Computed values

[r2SCAN with HSE06 band edges] GaAlN2 [P3m1, trigonal], point defect Cr_Ga: zero-phonon energy for hole capture at a centre of charge 0 = 2.69 eV, lattice relaxation energy for hole capture by the 0 charge state = 0.72 eV, average phonon energy for hole capture in charge state 0 = 77 meV, Huang–Rhys factor S (lower bound, hole capture, q = 0) = 9.4, classical hole capture barrier (q = 0) = 1.34 eV, emission peak energy for radiative hole capture in charge state 0 = 1.97 eV
[r2SCAN meta-GGA] ScAgAuIn [F-43m, cubic]: N(EF) = 0.37 per eV per atom
[r2SCAN meta-GGA] CsPd2F5 [Imma, orthorhombic]: net magnetic moment μ = 0.0 Bohr magnetons per atom
[r2SCAN+rVV10] La4Sb2PTe [P2/m, monoclinic]: computed Eg^SOC = 0.00 eV